orthorhombic Li7O2Br3 [Cmmm]
functional: PBE
conventional cell volume: 364.6 Å³
number of atoms in the cell: 24

trigonal BaScPd2Ga2 [P-3m1]
functional: PET-MAD-S 1.6 (machine-learned potential)
conventional cell volume: 132.3 Å³
number of atoms in the cell: 6

tetragonal Li2Cu [I4/mmm]
functional: PBEsol
cell volume V (6 atoms): 84.75 Å³
volume per atom: 14.12 Å³

CuAg3Zn4 [P4/mmm]
functional: r²SCAN
unit-cell volume (Z = 1): 117.9 Å³